crystal	space group	method	result
orthorhombic ZnSb	Pbca	AM05	unit cell volume (Z = 8) 383.2 Å³
IrTa₂W	P4/mmm, No. 123	GGA-PBE	unit cell volume (4 atoms) 66.80 Å³
B2 TiNi	Pm-3m	BLYP	unit cell volume 28.24 Å³; number of formula units Z 1
Al3O3N	R-3m	HSE	unit cell volume (hexagonal axes) 379.7 Å³; number of formula units Z 6
CuNiPt₁₀	P2/m, No. 10	HSE	unit cell volume 178.9 Å³; number of atoms in the cell 12
orthorhombic tridymite (O₂Si)	C222₁, No. 20	r²SCAN	unit cell volume 361.2 Å³; number of atoms in the cell 24
AgInSe₂	C2/m, No. 12	GGA-PBEsol	unit cell volume (Z = 2) 173.4 Å³
AgCdLaP₂	P3m1, No. 156	PET-OMat-S (machine-learned potential)	unit cell volume 113.5 Å³; number of formula units Z 1; volume per atom 22.70 Å³
MgCdAl4O8	F-43m	GGA-PBEsol	unit cell volume 562.3 Å³; number of formula units Z 4
FeMnNiPdPt₄	Amm2, No. 38	MACE-MPA-0 (machine-learned potential)	unit cell volume 232.6 Å³; number of formula units Z 2
tetragonal CsO₂	I4/mmm, No. 139	GGA-PBEsol	unit cell volume 133.5 Å³; number of atoms in the cell 6
CaF₆MgRb₂	Fm3̄m, No. 225	LDA	unit cell volume 571.2 Å³; number of formula units Z 4
InTi₂	Cmcm, No. 63	r²SCAN	unit cell volume 220.7 Å³; number of formula units Z 4; volume per atom 18.39 Å³
Ga₃LaMg₄	P4/mmm, No. 123	MS1	unit cell volume 182.2 Å³; number of formula units Z 1
Al₄NiPt₂	C2/m, No. 12	GGA-PBEsol	unit cell volume 205.4 Å³; number of atoms in the cell 14; volume per atom 14.67 Å³
Sr2Pd2In	C2/c	r²SCAN	unit cell volume 513.8 Å³; number of atoms in the cell 20; volume per atom 25.69 Å³
Pd₂S₃Te	Pc, No. 7	rev-vdW-DF2	unit cell volume (12 atoms) 242.7 Å³; volume per atom 20.23 Å³
Br₈Ge₂MnTl	P1̄, No. 2	r2SCAN+U+rVV10	unit cell volume 366.0 Å³; number of atoms in the cell 12
Hf₂InMo	Cmmm, No. 65	HSE	unit cell volume 160.5 Å³; number of atoms in the cell 8
Ni₃Si₄	C2/m, No. 12	SevenNet-l3i5 (machine-learned potential)	unit cell volume (14 atoms) 176.5 Å³; volume per atom 12.61 Å³
GeN₈SiSn₂Zn₄	P1, No. 1	GGA-PBEsol	unit cell volume 192.5 Å³; number of atoms in the cell 16
KTe₃	C2/m, No. 12	GGA-PBEsol	unit cell volume (16 atoms) 628.5 Å³; volume per atom 39.28 Å³
AuPd₃Ti₄	Pm, No. 6	MACE-MPA-0 (machine-learned potential)	unit cell volume (Z = 1) 129.0 Å³
AsRhTh	P6₃mc, No. 186	r²SCAN	unit cell volume (Z = 2) 125.3 Å³; volume per atom 20.88 Å³